rhombohedral AlAsBN in No. 160 / HSE / computed Eg (direct): 1.462 eV